DFT (r2SCAN) predicts that monoclinic Ca2ScTcO6 (P21/c) has a plasma frequency ωp of 0.37 eV, a root-mean-square Fermi velocity of 0.69 ×10⁵ m/s, a resistivity–mean free path product (ρλ) of 278 ×10⁻¹⁶ Ω m², a minimum plasma frequency of 0.30 eV, a plasma frequency along the direction where it is highest of 0.41 eV and a resistivity–mean free path product along the best axis of 230 ×10⁻¹⁶ Ω m².
DFT (r2SCAN) predicts that orthorhombic ScCoP (Pnma) has a plasma frequency ωp of 1.68 eV, a root-mean-square Fermi velocity of 2.18 ×10⁵ m/s, a resistivity–mean free path product (ρλ) of 40.5 ×10⁻¹⁶ Ω m², a minimum plasma frequency of 1.55 eV, a plasma frequency along the direction where it is highest of 1.79 eV and a resistivity–mean free path product along the best axis of 35.2 ×10⁻¹⁶ Ω m².